1. BaIn(BF4)F2 (P1): r2SCAN ratio of bulk modulus to shear modulus 2.04, speed of longitudinal sound waves 3.04 km s⁻¹, transverse wave speed cT 1.65 km s⁻¹, Debye sound velocity vD 1.84 km s⁻¹, Debye temperature θD 218 K, κ_min 0.56 W/(m·K)
2. Nb2WMn (P4/mmm): r2SCAN electric field gradient Vzz at Nb -0.13 ×10²¹ V/m², Nb quadrupolar asymmetry parameter ηQ 0.00, magnitude of CQ(Nb) 1.04 MHz, highest zero-field quadrupole resonance frequency of the Nb nuclei 0.174 MHz, electric field gradient Vzz at W 9.58 ×10²¹ V/m², W quadrupolar asymmetry parameter ηQ 0.00
3. Ba3In2P4 (C2/c), conduction-band electrons: r²SCAN with spin–orbit coupling Seebeck coefficient (1e+18 cm⁻³ doping, 600 K) -690 uV/K, Seebeck coefficient (1e+19 cm⁻³ doping, 600 K) -492 uV/K, Seebeck coefficient (1e+20 cm⁻³ doping, 600 K) -298 uV/K, Seebeck coefficient (1e+21 cm⁻³ doping, 600 K) -121 uV/K
4. hexagonal tungsten bronze iron(III) fluoride: r²SCAN+U spacing between the uppermost valence band and the next one of like spin 0.00 eV
5. Hf4CoGa (P4/mcc): r2SCAN occupation n_4p per Ga atom 2.5, barycentre of the filled part of the Ga 4p band referenced to the Fermi energy -2.49 eV
6. Ba5(BO3)3(CN) (C2221): r²SCAN with spin–orbit coupling hole-band spin splitting 0.00 meV, spin splitting ΔCB 16 meV
7. Mn3Zn11 (Immm), -3% biaxial strain in the (001) plane, other dimensions held: optPBE-vdW DOS within ~0.4 eV of EF 0.519 states/eV per atom, spin polarization near the Fermi level -22.93 %, maximum site-projected spin moment 2.964 Bohr magnetons
8. SrMg2Au (Cmcm): r2SCAN Im ε_inter at ħω = 0.5 eV 82, Im ε_inter at ħω = 0.75 eV 42, Im ε_inter at ħω = 1 eV 29, Im ε_inter at ħω = 1.25 eV 19, Im ε_inter at ħω = 1.5 eV 16, Im ε_inter at ħω = 2 eV 12